First-principles data

Task: estimate the r2SCAN result for sulvanite-type copper vanadium selenide (at 300 K).
Answer: third- to second-order force ratio F3/F2 in percent at classical thermal displacements 19, % of heat-carrying phonon scattering from 4ph processes 13 and percent of lattice heat conduction due to interband phonon tunneling 1

Task: estimate the r2SCAN+U result for CrO8V3Zn2 (space group R-3, no. 148) (at 300 K).
Answer: third- to second-order force ratio F3/F2 in percent at classical thermal displacements 16, % of heat-carrying phonon scattering from 4ph processes 4 and percent of lattice heat conduction due to interband phonon tunneling 1

Q: What does r2SCAN give for B2BaO6Pt (space group R-3, no. 148) (at 600 K)?
A: The third- to second-order force ratio F3/F2 in percent at classical thermal displacements is 19, the % of heat-carrying phonon scattering from 4ph processes is 15 and the percent of lattice heat conduction due to interband phonon tunneling is 9.

Q: What does r2SCAN give for Lu4O12Zr3 (space group P1, no. 1) (at 300 K)?
A: The third- to second-order force ratio F3/F2 in percent at classical thermal displacements is 14, the % of heat-carrying phonon scattering from 4ph processes is 11 and the percent of lattice heat conduction due to interband phonon tunneling is 17.

Task: estimate the r2SCAN result for F5In3O2 (space group Pnma, no. 62) (at 600 K).
Answer: third- to second-order force ratio F3/F2 in percent at classical thermal displacements 22, % of heat-carrying phonon scattering from 4ph processes 13 and percent of lattice heat conduction due to interband phonon tunneling 45

Task: estimate the r2SCAN+rVV10 result for AlCuP2S6 (space group R3, no. 146) (at 300 K).
Answer: third- to second-order force ratio F3/F2 in percent at classical thermal displacements 16, % of heat-carrying phonon scattering from 4ph processes 11 and percent of lattice heat conduction due to interband phonon tunneling 3

Q: What does r2SCAN give for B2BaO6Zn2 (space group P2_12_12_1, no. 19) (at 300 K)?
A: The third- to second-order force ratio F3/F2 in percent at classical thermal displacements is 15.

Q: What does r2SCAN+rVV10 give for AgCuSb2Se4 (space group C2, no. 5) (at 300 K)?
A: The third- to second-order force ratio F3/F2 in percent at classical thermal displacements is 26, the % of heat-carrying phonon scattering from 4ph processes is 14 and the percent of lattice heat conduction due to interband phonon tunneling is 30.

Task: estimate the r2SCAN result for MgMoN2 (space group P63/mmc) (at 600 K).
Answer: third- to second-order force ratio F3/F2 in percent at classical thermal displacements 13, % of heat-carrying phonon scattering from 4ph processes 5 and percent of lattice heat conduction due to interband phonon tunneling 1

Q: What does r2SCAN give for B2GaO6Sc (space group R-3, no. 148) (at 600 K)?
A: The third- to second-order force ratio F3/F2 in percent at classical thermal displacements is 18, the % of heat-carrying phonon scattering from 4ph processes is 7 and the percent of lattice heat conduction due to interband phonon tunneling is 9.

Q: What does r2SCAN give for Nd2MgTiO6 (space group P21/c) (at 600 K)?
A: The third- to second-order force ratio F3/F2 in percent at classical thermal displacements is 19, the % of heat-carrying phonon scattering from 4ph processes is 9 and the percent of lattice heat conduction due to interband phonon tunneling is 24.

Q: What does r2SCAN+rVV10 give for Ag2As2Se5 (space group C2/m, no. 12) (at 300 K)?
A: The third- to second-order force ratio F3/F2 in percent at classical thermal displacements is 21, the % of heat-carrying phonon scattering from 4ph processes is 16 and the percent of lattice heat conduction due to interband phonon tunneling is 18.

Q: What does r2SCAN give for O14P4Sn3 (space group P2_1/c, no. 14) (at 600 K)?
A: The third- to second-order force ratio F3/F2 in percent at classical thermal displacements is 19, the % of heat-carrying phonon scattering from 4ph processes is 28 and the percent of lattice heat conduction due to interband phonon tunneling is 47.

Task: estimate the r2SCAN+rVV10 result for As2P (space group C2/m) (at 300 K).
Answer: third- to second-order force ratio F3/F2 in percent at classical thermal displacements 14, % of heat-carrying phonon scattering from 4ph processes 10 and percent of lattice heat conduction due to interband phonon tunneling 0.00

Task: estimate the r2SCAN result for LuO6Y3 (space group C2, no. 5) (at 600 K).
Answer: third- to second-order force ratio F3/F2 in percent at classical thermal displacements 20, % of heat-carrying phonon scattering from 4ph processes 4 and percent of lattice heat conduction due to interband phonon tunneling 16

Q: What does r2SCAN+rVV10 give for Ba3In2As4 (space group C2/c) (at 600 K)?
A: The third- to second-order force ratio F3/F2 in percent at classical thermal displacements is 28, the % of heat-carrying phonon scattering from 4ph processes is 19 and the percent of lattice heat conduction due to interband phonon tunneling is 29.